Mo1 Pt2 W1 (#123) was studied in PET-OMAD-S (machine-learned potential), where its lowest optical phonon at the zone centre (negative if imaginary) equals 89.53 cm⁻¹, its mean linear thermal expansion coefficient at 300 K equals 7.333 10⁻⁶/K, its thermal expansion coefficient across the c axis at 300 K equals 11.43 10⁻⁶/K, its thermal expansion coefficient along the c axis at 300 K equals -0.860 10⁻⁶/K, its mean Grüneisen parameter at 300 K equals 2.433 and its heat capacity at constant pressure at 300 K equals 97.40 J/(mol K). Within PBEsol+DMFT, Cd1 Ni4 Y1 (#216) (-1% biaxial strain in the (001) plane) is found to have an electronic heat capacity coefficient γ of 15.144 mJ/(mol K²). Cl1 S1 V1 (#12) was studied in PBEsol+DMFT, where its electronic heat capacity coefficient γ equals 18.549 mJ/(mol K²). Within r2SCAN, La2Ir5Ge4 (Fmmm) is found to have an energy above hull of 71 meV/atom, a cohesive energy of 6.09 eV/atom, a states at Fermi level of 0.43 per eV per atom, an unenhanced Sommerfeld coefficient of 11.2 mJ/(mol K²), a density of 12.23 g/cm³ and a formation energy with spin-orbit coupling of -0.704 eV/atom. Within r2SCAN+rVV10, Ac1 Na1 Pb2 Se4 (#139) is found to have an isochoric heat capacity (50 K) of 112.0 J/(mol K), an isochoric heat capacity (100 K) of 167.2 J/(mol K), an isochoric heat capacity (200 K) of 190.4 J/(mol K), an isochoric heat capacity (298 K) of 195.2 J/(mol K), an isochoric heat capacity (600 K) of 198.4 J/(mol K) and an isochoric heat capacity (1000 K) of 199.2 J/(mol K). Ca5 Ga1 In4 (#123) was studied in r2SCAN, where its energy above hull equals 19 meV/atom, its cohesive energy equals 2.84 eV/atom, its states at Fermi level equals 0.43 per eV per atom, its unenhanced Sommerfeld coefficient equals 10.2 mJ/(mol K²) and its density equals 4.40 g/cm³. ScSe (P63/mmc) was studied in r2SCAN, where its energy above hull equals 0.0 meV/atom, its cohesive energy equals 5.11 eV/atom, its states at Fermi level equals 0.45 per eV per atom, its unenhanced Sommerfeld coefficient equals 2.10 mJ/(mol K²) and its density equals 5.05 g/cm³. Within r2SCAN, TbCr4Al8 (I4/mmm) is found to have an energy above hull of 0.0 meV/atom, a states at Fermi level of 0.28 per eV per atom, an unenhanced Sommerfeld coefficient of 8.5 mJ/(mol K²), a density of 4.59 g/cm³ and a net moment without 4f moments of 0.00 μB per formula unit. Within PBEsol+DMFT, Cr2 Ir5 Ni1 (#139) is found to have an electronic heat capacity coefficient γ of 51.344 mJ/(mol K²). C2 Mo1 N2 Ti3 (#5) was studied in PBEsol+DMFT, where its electronic heat capacity coefficient γ equals 7.440 mJ/(mol K²). Co2 Nb8 Pd1 Sb4 (#121) was studied in r2SCAN, where its energy above hull equals 63 meV/atom, its cohesive energy equals 5.32 eV/atom, its states at Fermi level equals 0.72 per eV per atom, its unenhanced Sommerfeld coefficient equals 25.5 mJ/(mol K²), its density equals 8.86 g/cm³ and its formation energy with spin-orbit coupling equals -0.309 eV/atom. C2 In2 Nb1 Ta3 (#156) was studied in r2SCAN, where its energy above hull equals 43 meV/atom, its cohesive energy equals 6.77 eV/atom, its states at Fermi level equals 0.40 per eV per atom, its unenhanced Sommerfeld coefficient equals 7.60 mJ/(mol K²), its density equals 11.85 g/cm³ and its formation energy with spin-orbit coupling equals -0.484 eV/atom.